Computed values

CaGa2As2 in #166, self-trapped hole polaron by DFT-r2SCAN (remark: no self-trapped carrier was found) => stabilisation energy of the self-trapped state 0.00 eV
SbO(AsO4) in #19, electron self-trapping by DFT-r2SCAN (remark: no self-trapped carrier was found) => stabilisation energy of the self-trapped state 0.00 eV